The (10-11) surface of Sc2SbTe [P63/mmc] (ending in Sc over Sb) was studied in r2SCAN+rVV10, where its work function Φ equals 2.9 eV.